Calculated properties

According to r2SCAN+rVV10, La₄BiSbTe₂ (P2/m) has a volume of 34.7 Å³/atom. At the DFT-r2SCAN level, Sn4PbS2Se3 (Imm2) (at 2 GPa) shows a lowest optical phonon at the zone centre (negative if imaginary) of -87.31 cm⁻¹. According to DFT-r2SCAN, NbW₂ (I4/mmm) has a volume of 16.5 Å³/atom. According to DFT-r2SCAN, Tl₂HfF₆ (P-3m1) has a volume of 17.2 Å³/atom. At the DFT-r2SCAN level, cubic perovskite BaNbO₃ shows a superconducting temperature at other mu star (0.10) of 0.00 K and a superconducting temperature at other mu star (0.16) of 0.00 K. At the DFT-r2SCAN level, the germanium(111) surface (P2₁) shows a surface energy of 0.90 J/m2. Measurements on Ge (Fd-3m) find a surface energy of 1.1 J/m² ((111) face). At the r2SCAN with HSE06 band edges level, a missing O atom in pentabismuth heptaoxide nitrate (P2₁/c) (atomic position 4e: 0.48, 0.74, 0.72) (remark: further charges may be stable) shows a zero phonon line (hole capture at charge 0) of 2.46 eV, a relaxation energy (hole capture at charge 0) of 1.19 eV, a mean phonon energy (hole capture at charge 0) of 36 meV, a classical barrier to nonradiative capture (hole capture at charge 0) of 0.34 eV, an emission peak if radiative (hole capture at charge 0) of 1.27 eV and an emission width at 300 K (hole capture at charge 0) of 0.63 eV. At the DFT-r2SCAN level, Ag₂Cu₂TiTe₄ (I-42m) (under biaxial strain of -0.75% in the (001) plane) shows a lowest optical phonon at the zone centre (negative if imaginary) of 44.62 cm⁻¹.